Task: estimate the G0W0+BSE result for AsOF in P21.
Answer: Eb (lowest direct exciton) 1.074 eV, first bright exciton energy EX 5.858 eV and BSE refractive index at 589 nm 1.834

Q: What does HSE06+BSE give for H5NCl2 in Imm2?
A: The Eb (lowest direct exciton) is 1.190 eV, the first bright exciton energy EX is 5.679 eV and the BSE refractive index at 589 nm is 1.686.

Q: What does HSE06+BSE give for a 2D form of germanium monosulfide (GeS) in P3m1 (1L)?
A: The Eb (lowest direct exciton) is 1.044 eV and the first bright exciton energy EX is 2.434 eV.

Q: What does HSE06+BSE give for AlSiO3 in P-31m (+1% uniaxial deformation along [1-100]) (remark: doubtful: the reference from which the result counts may be unsound)?
A: The Eb (lowest direct exciton) is 1.189 eV.